Computed values

compound, space group, case, method, remark, mean linear thermal expansion coefficient at 300 K [10⁻⁶/K], mean Grüneisen parameter at 300 K, heat capacity at constant pressure at 300 K [J/(mol K)], entropy at 298.15 K [J/(mol K)], measured
zinc-blende cadmium(II) selenide (CdSe), "F-43m, cubic", -, DFT (PBEsol), -, 3.757, 0.418, 48.18, 86.06, "CdSe (P63mc): linear thermal expansion coefficient = 3.8 10⁻⁶/K (300 K); CdSe (hexagonal, P63mc): standard entropy = 83.3 J/(mol K) (298 K); CdSe (wurtzite, P63mc): heat capacity = 49.6 J/(mol K) (298 K)"
rock-salt scandium monoarsenide (ScAs), "Fm-3m, cubic", -, PET-OMAD-S (machine-learned potential), -, 11.27, 1.539, 47.22, 60.04, -
A15 Mo3Sn, "Pm-3n, cubic", -, r2SCAN meta-GGA, -, 6.473, 1.888, 95.88, 122.16, -
elemental iron (Fe), "Fm-3m, cubic", at 2.5 GPa, DFT-LDA, doubtful, 8.161, 2.120, 23.99, 25.36, "Fe (Im-3m) at ambient pressure: linear thermal expansion coefficient = 12 10⁻⁶/K (at STP), Grüneisen parameter = 1.6 (derived from expansion, compressibility and heat capacity), heat capacity = 25.2 J/(mol K) (Armco iron); Fe (α cubic, Im-3m) at ambient pressure: standard entropy = 27 J/(mol K)"